{"compound": "WZ GaAs", "method": "LDA", "volume of the conventional unit cell [Å³]": 89.24, "number of atoms in the cell": 4}
{"compound": "SiSn", "space_group": "I4̄m2, no. 119", "method": "PBEsol", "cell volume V [Å³]": 83.96, "number of formula units Z": 2}
{"compound": "Rb₂TlNi₃F₁₂", "space_group": "R3̄m, no. 166", "method": "r2SCAN+U", "unit-cell volume (hexagonal axes, 54 atoms) [Å³]": 827.8}
{"compound": "MgCoF6", "space_group": "R-3", "method": "r²SCAN", "unit-cell volume (hexagonal axes) [Å³]": 292.1, "number of formula units Z": 3, "volume per atom [Å³]": 12.17}